| Crystal | Symmetry | Theory | Result |
|---|---|---|---|
| La₂AgZn₃Ga₄ | P4̄m2, No. 115 | r2SCAN | 3d orbital population per Zn atom (occupied states) 9.9; E_F-referenced center of mass of the occupied Zn 3d partial DOS -7.49 eV; 4s orbital population per Ga atom (occupied states) 1.3; E_F-referenced center of mass of the occupied Ga 4s partial DOS -6.35 eV; 4p orbital population per Ga atom (occupied states) 2.6; E_F-referenced center of mass of the occupied Ga 4p partial DOS -2.52 eV |
| GaPSe₄ | P2₁/c, No. 14 | r²SCAN+rVV10 | 4s orbital population per Ga atom (occupied states) 1.0; occupied Ga 4s band center relative to the valence band maximum -7.30 eV; 4p orbital population per Ga atom (occupied states) 1.7; 3p orbital population per P atom (occupied states) 3.0; 4p orbital population per Se atom (occupied states) 4.3; occupied Se 4p band center relative to the valence band maximum -2.60 eV |
| Tl₂ScInBr₆ | R3̄, No. 148 | r²SCAN+rVV10 | 5p orbital population per In atom (occupied states) 0.9; 4p orbital population per Br atom (occupied states) 5.4; occupied Br 4p band center relative to the valence band maximum -2.34 eV |
| SrLa₂Fe₆Si₆ | I4/mmm, No. 139 | r2SCAN | 5d orbital population per La atom (occupied states) 2.4; E_F-referenced center of mass of the occupied La 5d partial DOS -2.68 eV; 4f orbital population per La atom (occupied states) 0.2; E_F-referenced center of mass of the occupied La 4f partial DOS -1.85 eV; 3d orbital population per Fe atom (occupied states) 6.8; E_F-referenced center of mass of the occupied Fe 3d partial DOS -2.39 eV |
| BiIrF₈ | P2₁/m, No. 11 | r²SCAN+rVV10 | 2p orbital population per F atom (occupied states) 5.5; occupied F 2p band center relative to the valence band maximum -3.98 eV |
| (NH₄)₂Fe(SO₄)₂·6H₂O | P2₁/c, No. 14 | r²SCAN+U+rVV10 | 2p orbital population per N atom (occupied states) 4.2; occupied N 2p band center relative to the valence band maximum -8.88 eV; 1s orbital population per H atom (occupied states) 0.4; occupied H 1s band center relative to the valence band maximum -9.06 eV; 3d orbital population per Fe atom (occupied states) 6.2; occupied Fe 3d band center relative to the valence band maximum -3.10 eV |
| Cs₂LiPuAt₆ | Fm3̄m, No. 225 | r²SCAN+rVV10 | 5p orbital population per Cs atom (occupied states) 6.0; E_F-referenced center of mass of the occupied Cs 5p partial DOS -8.88 eV; 6d orbital population per Pu atom (occupied states) 2.1; E_F-referenced center of mass of the occupied Pu 6d partial DOS -4.01 eV; 5f orbital population per Pu atom (occupied states) 5.3; E_F-referenced center of mass of the occupied Pu 5f partial DOS -1.15 eV |
| CrGa₂Al₈ | C2/m, No. 12 | r2SCAN | 3d orbital population per Cr atom (occupied states) 5.3; E_F-referenced center of mass of the occupied Cr 3d partial DOS -2.09 eV; 4s orbital population per Ga atom (occupied states) 1.1; E_F-referenced center of mass of the occupied Ga 4s partial DOS -5.75 eV; 4p orbital population per Ga atom (occupied states) 2.1; E_F-referenced center of mass of the occupied Ga 4p partial DOS -4.48 eV |
| CH₅B₉Br₅Cs | P4/nmm, No. 129 | r²SCAN+rVV10 | 4p orbital population per Br atom (occupied states) 5.2; occupied Br 4p band center relative to the valence band maximum -1.99 eV |
| In4Ga5Sn | P4/nmm | r2SCAN | 4p orbital population per Ga atom (occupied states) 2.0; E_F-referenced center of mass of the occupied Ga 4p partial DOS -3.86 eV; 5s orbital population per Sn atom (occupied states) 1.7; E_F-referenced center of mass of the occupied Sn 5s partial DOS -6.28 eV; 5p orbital population per Sn atom (occupied states) 1.9; E_F-referenced center of mass of the occupied Sn 5p partial DOS -2.75 eV |
| CoTiTeO₆ | P3̄1c, No. 163 | r²SCAN+U | 5p orbital population per Te atom (occupied states) 1.2; occupied Te 5p band center relative to the valence band maximum -5.66 eV; 2p orbital population per O atom (occupied states) 5.0; occupied O 2p band center relative to the valence band maximum -2.75 eV |
| Hf4Zr3 | P63/m | r2SCAN | 5d orbital population per Hf atom (occupied states) 3.0; E_F-referenced center of mass of the occupied Hf 5d partial DOS -1.72 eV; 4d orbital population per Zr atom (occupied states) 3.1; E_F-referenced center of mass of the occupied Zr 4d partial DOS -1.63 eV |
| PtCuAgIn | F4̄3m, No. 216 | r2SCAN | 5d orbital population per Pt atom (occupied states) 9.2; E_F-referenced center of mass of the occupied Pt 5d partial DOS -3.20 eV; 3d orbital population per Cu atom (occupied states) 9.8; E_F-referenced center of mass of the occupied Cu 3d partial DOS -2.53 eV; 4d orbital population per Ag atom (occupied states) 9.8; E_F-referenced center of mass of the occupied Ag 4d partial DOS -5.42 eV |
| antifluorite K2ReCl6 | Fm-3m | r²SCAN+rVV10 | 3p orbital population per K atom (occupied states) 6.0; occupied K 3p band center relative to the valence band maximum -12.85 eV; 5d orbital population per Re atom (occupied states) 5.0; occupied Re 5d band center relative to the valence band maximum -3.19 eV; 3p orbital population per Cl atom (occupied states) 5.5; occupied Cl 3p band center relative to the valence band maximum -2.97 eV |
| β-KBiP₂Se₆ | - | r²SCAN+rVV10 | 4p orbital population per Se atom (occupied states) 4.5; occupied Se 4p band center relative to the valence band maximum -2.01 eV |
| SrMg6Si2 | P4/mmm | r2SCAN | 3p orbital population per Si atom (occupied states) 4.0; E_F-referenced center of mass of the occupied Si 3p partial DOS -2.58 eV |